First-principles data

Cs2CoTiS4 (Fddd) / r2SCAN+rVV10 / electron effective mass: 32.00 m0
P6_3/mmc Co(0001) with an I4/mmm In(101) overlayer, coincidence cell 4 / r2SCAN+rVV10 / work of separation W_sep: 2.26 J/m² / minimum interfacial distance: 2.56 Å / contact potential difference Φ(In) − Φ(Co): -1.09 eV